| Formula | Symmetry | Method | Specific heat at 300 K [J/(g K)] |
|---|---|---|---|
| Ga4SbAs3 | P-43m | r²SCAN+rVV10 | 0.300 |
| gahnite (Al₂O₄Zn) | - | r²SCAN | 0.651 |
| Ga₂Se₄Sr | Cccm, orthorhombic | r²SCAN+rVV10 | 0.309 |
| Cd₃STe₂ | P3m1, trigonal | r²SCAN+rVV10 | 0.231 |
| Cu₂FeS₄Si | Pmn2₁, orthorhombic | r²SCAN | 0.520 |